MgCd3Te4 (P-4m2)
functional: hybrid DFT (HSE06)
theoretical minimum direct energy gap: 1.972 eV
harmonic mean of the directional hole effective masses: 0.276 mₑ